Computed values

Crystal  Symmetry  Theory  Sommerfeld coefficient γ [mJ/(mol K²)]
Ti2Mn2VNiAl2  P-4m2, no. 115  PBEsol+DMFT  73.408
La4CoBi2  Cmmm, no. 65  PBEsol+DMFT  13.804